RbCuSe (I4₁/amd, #141)
functional: r2SCAN+rVV10
volume of the unit cell: 759.6 Å³
number of atoms in the cell: 24
volume per atom: 31.65 Å³

MoN₄ (P312, #149)
functional: r²SCAN
volume of the unit cell (Z = 5): 357.5 Å³

SrMg2Cl6 (P-31m)
functional: r2SCAN+rVV10
volume of the conventional unit cell (Z = 1): 223.9 Å³

Ta₃C₂N (R3m, #160)
functional: r²SCAN
cell volume (hexagonal axes, Z = 3): 197.1 Å³

NbV₂C (Cmmm, #65)
functional: r²SCAN
unit cell volume (Z = 2): 101.8 Å³

TiHfN₂ (R3̄m, #166)
functional: GGA-PBEsol
unit-cell volume (hexagonal axes): 124.5 Å³
number of atoms in the cell: 12

TiMoN₂ (Cc, #9)
functional: r²SCAN
unit cell volume: 317.2 Å³
number of atoms in the cell: 32

FrSr₂IO₆ (R3, #146)
functional: r²SCAN
cell volume V (hexagonal axes, Z = 3): 547.5 Å³
volume per atom: 18.25 Å³

Fe₂AlSi (P4/mmm, #123)
functional: GGA-PBEsol
unit-cell volume (Z = 1): 43.06 Å³
volume per atom: 10.76 Å³

ZrTaSi (I4/mmm, #139)
functional: r²SCAN
volume of the conventional unit cell: 217.7 Å³
number of formula units Z: 4

Cs2HgGeTe4 (C2/c)
functional: r2SCAN+rVV10
unit cell volume (64 atoms): 2646 Å³
volume per atom: 41.35 Å³

Li₂Ag₄O₃ (C2/m, #12)
functional: r²SCAN
unit cell volume (Z = 4): 480.2 Å³

W2C (Pnnm)
functional: r2SCAN+SOC
conventional cell volume: 74.53 Å³
number of atoms in the cell: 6

BaSrCa₂O₂Se₂ (P3m1, #156)
functional: r2SCAN+D3(BJ)
unit cell volume: 207.1 Å³
number of atoms in the cell: 8

bowieite (rhodium(III) sulfide)
functional: AM05
cell volume (20 atoms): 305.0 Å³
volume per atom: 15.25 Å³

Pb2VTcO6 (Cc)
functional: r2SCAN+U
unit cell volume: 544.4 Å³
number of atoms in the cell: 40

ScAlN₂ (P4̄m2, #115)
functional: GGA-PBE
volume of the conventional unit cell (4 atoms): 50.34 Å³

BaPd(SeO₃)₂ (C2/c, #15)
functional: r²SCAN
unit cell volume (40 atoms): 691.6 Å³

Ti3AlC2 (P63/mmc)
functional: r2SCAN+rVV10
unit-cell volume (12 atoms): 151.2 Å³
volume per atom: 12.60 Å³

Si₇C₄Ge₃ (Cm, #8)
functional: GGA-PBE
unit cell volume: 404.2 Å³
number of formula units Z: 2

CrFeSi (F4̄3m, #216)
functional: SevenNet-0 (machine-learned potential)
unit-cell volume (Z = 4): 158.0 Å³

Al₂B₃N₅ (R3m, #160)
functional: PET-MAD-S 1.6 (machine-learned potential)
unit-cell volume (hexagonal axes, Z = 3): 230.1 Å³
volume per atom: 7.669 Å³

RuSi (P63/mmc)
functional: PET-OMat-S (machine-learned potential)
unit cell volume (Z = 2): 57.33 Å³
volume per atom: 14.33 Å³

LiBi₈InTe₁₄ (P2/m, #10)
functional: PBE+D3(BJ)
cell volume (Z = 1): 773.6 Å³